Formula; Symmetry; Theory; Result
tetragonal Ca₂SeF₂; I4/mmm, No. 139; vdW-DF-cx; unit-cell volume (10 atoms) 172.2 Å³
cubic Sr₄Bi₃Br; Pm-3m, No. 221; r2SCAN+rVV10; "cell volume V (8 atoms) 301.6 Å³; volume per atom 37.70 Å³"
cubic Hf₂FeIr; Fm-3m, No. 225; LDA; "cell volume 251.8 Å³; number of formula units Z 4"
orthorhombic TlH₂SCl; Pmma, No. 51; r2SCAN+rVV10; cell volume V (Z = 2) 229.0 Å³
cubic Rb₄MoS₄; P-43m, No. 215; LDA; "cell volume V 269.2 Å³; number of formula units Z 1; volume per atom 29.91 Å³"
monoclinic europium(II) carbonate (EuCO₃); P2₁/m, No. 11; r²SCAN; "unit-cell volume 131.6 Å³; number of formula units Z 2"
Li2Ti2VN5; Cc; r²SCAN; unit-cell volume (40 atoms) 425.2 Å³
trigonal barium metaniobate (BaNb₂O₆); P-3, No. 147; r²SCAN; "unit cell volume 141.0 Å³; number of formula units Z 1; volume per atom 15.67 Å³"